{"compound": "wurtzite CdTe", "method": "PET-OMAD-S+D3(BJ) (machine-learned potential)", "cell volume V (Z = 2) [Å³]": 131.9}
{"compound": "Cd3ZnSe4", "space_group": "Cm", "method": "PET-MAD-S 1.6 (machine-learned potential)", "unit cell volume (32 atoms) [Å³]": 871.1}